r²SCAN+D3(BJ) gives VO2 (I4_1/a, #88) (on the lattice of NbO2) (remark: doubtful: differences from other cells or methods may come from unequal k-meshes, smearings or other settings) a largest single-site spin moment (m_max) of 0.903 Bohr magnetons.
r2SCAN predicts that Sc5HfP6 (C2/m, #12) has a mean atomic volume of 18.6 Å3/atom.
r²SCAN+rVV10 gives Sr2YAgSe4 (P2/m, #10) an incompressibility of 56 GPa.
r²SCAN with HSE06 band edges predicts that V_O in Na2BeSiO4 (P2_1/c, #14) (site 4e at 0.06 0.24 0.38) (remark: further charges may be stable) has a (2+/+) CTL above the VBM of 2.77 eV, a (2+/+) CTL below the CBM of 3.76 eV, a (+/0) CTL above the VBM of 3.07 eV and a (+/0) CTL below the CBM of 3.46 eV.